Simulation summary

| Formula | Symmetry | Method | Result |
|---|---|---|---|
| Rb3V2Br9 | P63/mmc | r2SCAN+U+rVV10 | average on-site force constant of Rb 17 N/m; average on-site force constant of V 166 N/m; average on-site force constant of Br 64 N/m |
| K2Ti4O9 | C2/m | r2SCAN meta-GGA | average on-site force constant of K 39 N/m; average on-site force constant of Ti 408 N/m; average on-site force constant of O 217 N/m |
| Sr3SnN | Pm-3m | r2SCAN+rVV10 | average on-site force constant of Sr 66 N/m; average on-site force constant of Sn 40 N/m; average on-site force constant of N 74 N/m |
| orthorhombic Ag2SO4 | - | r2SCAN meta-GGA | average on-site force constant of Ag 55 N/m; average on-site force constant of S 1114 N/m; average on-site force constant of O 324 N/m |